First-principles data

crystal & method & lowest optical phonon at the zone centre (negative if imaginary) [cm⁻¹] & mean linear thermal expansion coefficient at 300 K [10⁻⁶/K] & mean Grüneisen parameter at 300 K & heat capacity at constant pressure at 300 K [J/(mol K)] & entropy at 298.15 K [J/(mol K)] \\
\hline
half-Heusler ZrPtSn & DFT (PBEsol) & 168.3 & 6.954 & 1.666 & 72.06 & 105.06 \\